Compound	Space group	Theory	Result
monoclinic HfZrGa2	C2	PBEsol	volume of the unit cell 588.5 Å³; number of formula units Z 8
tetragonal LaMgAg	I4/mmm	PBEsol	volume of the unit cell (Z = 4) 302.8 Å³; volume per atom 25.23 Å³
cubic double perovskite Ba2CeIrO6	-	r²SCAN+U	volume of the unit cell 600.4 Å³; number of atoms in the cell 40
rhombohedral K2Sn2O3	R-3m	MACE-MPA-0+D3(BJ) (machine-learned potential)	volume of the unit cell (hexagonal axes, Z = 3) 459.4 Å³; volume per atom 21.88 Å³
Hf2Ti2CrN5	Imm2	MACE-MPA-0 (machine-learned potential)	volume of the unit cell (20 atoms) 206.2 Å³; volume per atom 10.31 Å³
triclinic PuSbO4(OH)2	P-1	r2SCAN	volume of the unit cell 110.8 Å³; number of atoms in the cell 10
trigonal GaAlNP	P3m1	r2SCAN	volume of the unit cell (4 atoms) 62.01 Å³
V6GaSi	Amm2	r2SCAN	volume of the unit cell 211.7 Å³; number of formula units Z 2; volume per atom 13.23 Å³
monoclinic Nb3Mo7	C2/m	r2SCAN	volume of the unit cell 325.6 Å³; number of formula units Z 2
tetragonal BeFeNi2	P4/mmm	PBE	volume of the unit cell (Z = 1) 40.41 Å³; volume per atom 10.10 Å³
In2BiP	I-42d	r²SCAN+rVV10	volume of the unit cell (Z = 4) 496.2 Å³; volume per atom 31.01 Å³
Ba2Te3	P-1	r²SCAN+rVV10	volume of the unit cell (5 atoms) 208.4 Å³
trigonal SrAg2Te2	P-3m1	PBEsol	volume of the unit cell (5 atoms) 139.9 Å³
rhombohedral YPaAs2	R-3m	r2SCAN	volume of the unit cell (hexagonal axes) 296.4 Å³; number of atoms in the cell 12; volume per atom 24.70 Å³
rock-salt HfN	Fm-3m	PBE	volume of the unit cell 93.76 Å³; number of formula units Z 4; volume per atom 11.72 Å³
cubic LiGa	Fd-3m	r2SCAN	volume of the unit cell (Z = 8) 235.0 Å³
tetragonal In2S3	I41md	r2SCAN	volume of the unit cell (20 atoms) 616.2 Å³
trigonal Sn3S5Se	P31m	rVV10	volume of the unit cell 217.7 Å³; number of atoms in the cell 9
orthorhombic Ti12HfIn3	Imm2	r2SCAN	volume of the unit cell 582.6 Å³; number of formula units Z 2
tetragonal CdHgS2	P-4m2	PET-OMAD-S (machine-learned potential)	volume of the unit cell 100.1 Å³; number of formula units Z 1
wurtzite AlAs	-	PBE+D3	volume of the unit cell (4 atoms) 92.70 Å³
SnPtS2Te2	P2/m	r²SCAN+rVV10+SOC	volume of the unit cell (6 atoms) 155.4 Å³; volume per atom 25.89 Å³
BiSeCl	Pnma	r2SCAN	volume of the unit cell 352.6 Å³; number of formula units Z 4
monoclinic CaZrF6	C2/m	PBEsol	volume of the unit cell 308.2 Å³; number of atoms in the cell 16